Computed values

Compound, Symmetry, Functional, Result
ordered MgSe0.75S0.25, No. 160, r2SCAN+rVV10, average on-site harmonic force constant for magnesium 104 N/m; average on-site harmonic force constant for selenium 116 N/m; average on-site harmonic force constant for sulfur 113 N/m
palladium selenide (Pd7Se4), No. 18, r2SCAN meta-GGA, average on-site harmonic force constant for palladium 116 N/m; average on-site harmonic force constant for selenium 149 N/m
PbVO3Cl, No. 62, r2SCAN+rVV10, average on-site harmonic force constant for lead 64 N/m; average on-site harmonic force constant for vanadium 620 N/m; average on-site harmonic force constant for oxygen 237 N/m; average on-site harmonic force constant for chlorine 63 N/m
CuSiAsS, No. 160, r2SCAN meta-GGA, average on-site harmonic force constant for copper 78 N/m; average on-site harmonic force constant for silicon 224 N/m; average on-site harmonic force constant for arsenic 182 N/m; average on-site harmonic force constant for sulfur 185 N/m